K3Ce2HoS6 (potassium cerium holmium sulfide) (C2/m, monoclinic) | r²SCAN+rVV10 (remark: 4f levels left out) | ΔE_hull 6 meV atom⁻¹ | ρ_calc 3.87 g/cc | total magnetic moment without the Ho 4f contribution 0.00 μB per formula unit
Na4Mn2(P2O7)F6 (P2/c) | r²SCAN+U | ΔE_hull 0.0 meV atom⁻¹ | ρ_calc 3.20 g/cc
Ra2Po3 (P-1) | r²SCAN+rVV10 | ΔE_hull 68 meV atom⁻¹ | cohesion energy 3.49 eV/atom | ρ_calc 7.60 g/cc | ΔEf with SOC -1.264 eV/atom
Al2Te2BrCl (Cm, monoclinic) | r²SCAN+rVV10 | ΔE_hull 20 meV atom⁻¹ | cohesion energy 3.52 eV/atom | ρ_calc 3.68 g/cc | ΔEf with SOC -0.967 eV/atom
BaNi3V2O8(OH)2 (R-3m, rhombohedral) | r²SCAN+U | ΔE_hull 0.0 meV atom⁻¹ | ρ_calc 4.60 g/cc
BaGdNiFeO5 (P4mm, tetragonal) | r²SCAN+U | ΔE_hull 33 meV atom⁻¹ | ρ_calc 6.97 g/cc
RbNpO2(NO3)3 (R-3c) | r²SCAN+U | ΔE_hull 0.0 meV atom⁻¹ | ρ_calc 3.75 g/cc
C10H13IO5S (P-1, triclinic) | r²SCAN+rVV10 | ΔE_hull 353 meV atom⁻¹ | cohesion energy 4.43 eV/atom | ρ_calc 1.99 g/cc | ΔEf with SOC -0.219 eV/atom
C4H8Br2CdN8 (P21/c, monoclinic) | r²SCAN+rVV10 | ΔE_hull 95 meV atom⁻¹ | cohesion energy 4.27 eV/atom | ρ_calc 2.66 g/cc
Tl2ZnVF6 (thallium zinc vanadium fluoride) (Fm-3m, cubic) | r²SCAN+U | ΔE_hull 2 meV atom⁻¹ | ρ_calc 7.39 g/cc | ΔEf with SOC -2.444 eV/atom
K3UPu2S6 (potassium uranium plutonium sulfide) (C2/m, monoclinic) | r²SCAN+rVV10 | ΔE_hull 0.0 meV atom⁻¹ | cohesion energy 4.80 eV/atom | ρ_calc 5.34 g/cc | ΔEf with SOC -1.894 eV/atom
In2AlVO6 (indium aluminum vanadium oxide) (R3, rhombohedral) | r²SCAN+U | ΔE_hull 57 meV atom⁻¹ | ρ_calc 6.23 g/cc
KAg2SbS3 (P-1) | r²SCAN | ΔE_hull 6 meV atom⁻¹ | cohesion energy 3.12 eV/atom | ρ_calc 4.47 g/cc | ΔEf with SOC -0.548 eV/atom
C14H9CuNO5 (P21, monoclinic) | r²SCAN+rVV10 | ΔE_hull 222 meV atom⁻¹ | cohesion energy 5.38 eV/atom | ρ_calc 1.97 g/cc
Fe3O2(BO3) (Pbam, orthorhombic) | r²SCAN+U | ΔE_hull 0.0 meV atom⁻¹ | ρ_calc 4.76 g/cc [experimental value: density = 4.7 g/cm³ (paigeite)]
Tl3Pm2AcTe6 (thallium promethium actinium telluride) (C2/m, monoclinic) | r²SCAN+rVV10 (remark: 4f levels left out) | ΔE_hull 13 meV atom⁻¹ | ρ_calc 7.12 g/cc | ΔEf with SOC -1.233 eV/atom